Calculated properties

At the r2SCAN+U+rVV10 level, CrInF$_{6}$ (space group C2/m, No. 12) shows a Curie point temperature of 2.6 K, a mean-field critical temperature of 4.6 K, a Curie–Weiss temperature of 4.6 K, a bandwidth of the spin-wave dispersion of 1.9 meV, a magnon stiffness of 1.8 meV Å² and an exchange stiffness constant of 0.02 pJ/m. At the r2SCAN+rVV10 level, TlAsH$_{2}$Cl$_{8}$ (space group P$\bar{1}$, No. 2) shows a Tl 6s orbital occupancy per atom of 1.0, an occupied Tl 6s band center relative to the valence band maximum of -6.29 eV, a Tl 6p orbital occupancy per atom of 1.3, an As 4s orbital occupancy per atom of 2.0, an occupied As 4s band center relative to the valence band maximum of -8.89 eV and an As 4p orbital occupancy per atom of 2.2. According to r²SCAN, PdRhCa$_{4}$ (space group C2/c, No. 15) has a bulk modulus of 36 GPa. According to r²SCAN, Zn$_{3}$Ir$_{2}$Ca$_{4}$ (space group C2/m, No. 12) has a lightness in the CIE L*a*b* color space of 76, a CIELAB red-green coordinate a* of 0.00, a CIE 1976 b* coordinate of 7 and a metric chroma C*$_{ab}$ of 7.